Simulation summary

| Formula | Space group | System | Theory | Result |
|---|---|---|---|---|
| Be3CdTe4 | P-43m, no. 215 | (100) surface plane | r²SCAN+rVV10 | surface energy 0.61 J m-2 |
| CoNi3 | I4/mmm, no. 139 | - | DFT-r2SCAN | Drude plasma frequency 6.74 eV; RMS Fermi velocity 3.94 ×10⁵ m/s; interconnect figure of merit ρλ 5.87 ×10⁻¹⁶ Ω m²; ω_p,min 6.48 eV; maximum plasma energy ħω_p 6.87 eV; figure of merit ρλ along the optimal transport axis 5.47 ×10⁻¹⁶ Ω m² |